Within r2SCAN+rVV10, CaHI in P4/nmm is found to have a magnetic moment of 0.00 μB/formula unit.

AgNi2SbO4 in P4/nmm was studied in DFT (r2SCAN) (remark: another spin order may be lower), where its magnetic moment equals 3.00 μB/formula unit.

GaHf2Zn in I4/mmm was studied in DFT (PBE), where its magnetic moment equals 0.00 μB/formula unit.

As2Cu4K in R-3m was studied in r2SCAN+rVV10, where its magnetic moment equals 0.00 μB/formula unit.

Within r2SCAN+rVV10, cubic perovskite BaO3Pb is found to have a magnetic moment of 0.00 μB/formula unit.

AgCuS4Sb2 in C2/c was studied in r2SCAN+D4, where its magnetic moment equals 0.00 μB/formula unit.

Within hybrid DFT (HSE06), CuErO2 in P63/mmc (remark: 4f moments left out) is found to have a magnetic moment of 0.00 μB/formula unit.

Within r2SCAN+rVV10, BiBr5Cs2 in Pnma is found to have a magnetic moment of 0.00 μB/formula unit.

Al2KPS6 in I4cm was studied in DFT (r2SCAN), where its magnetic moment equals 0.00 μB/formula unit.

Within r2SCAN+U+rVV10, Br8Cu2MoRb in P-1 is found to have a magnetic moment of 0.00 μB/formula unit.

Within DFT (r2SCAN), PmBO3 in Pnma (remark: 4f moments left out) is found to have a magnetic moment of 0.00 μB/formula unit.

Within optB86b-vdW, F3InSn in P-1 is found to have a magnetic moment of 0.00 μB/formula unit.

Within DFT (PBEsol), Co7Ge3 in C2/m is found to have a magnetic moment of 3.89 μB/formula unit.

NiO6PdPt2 in Cmmm was studied in r2SCAN+U, where its magnetic moment equals 0.00 μB/formula unit.

Within DFT (r2SCAN), Co10Mn5Sb3Sn2 in C2/m is found to have a magnetic moment of 28.01 μB/formula unit.

BiF6PbTl in P-6 was studied in DFT (r2SCAN), where its magnetic moment equals 0.00 μB/formula unit.

GeMg2N4Sn in Pmn21 was studied in DFT (r2SCAN), where its magnetic moment equals 0.00 μB/formula unit.

Al2Co6Zn5 in P63/mmc was studied in DFT (PBE), where its magnetic moment equals 0.00 μB/formula unit.

Within AM05, Mo2O6V in P42/mnm (remark: other calculations of this phase find no net moment) is found to have a magnetic moment of 1.16 μB/formula unit.

Within DFT (PBE), CoSc6Sn2 in P-62m is found to have a magnetic moment of 0.00 μB/formula unit.

Within r2SCAN+rVV10, Ba2BrLaN2 in P-3m1 is found to have a magnetic moment of 0.00 μB/formula unit.

O2V in P-1 was studied in DFT (LDA) (remark: other calculations of this phase find no net moment), where its magnetic moment equals 1.00 μB/formula unit.

Within DFT (PBEsol), orthorhombic CeO3Sr is found to have a magnetic moment of 0.00 μB/formula unit.

Ge3Nb3Sc2 in Amm2 was studied in DFT (r2SCAN), where its magnetic moment equals 0.00 μB/formula unit.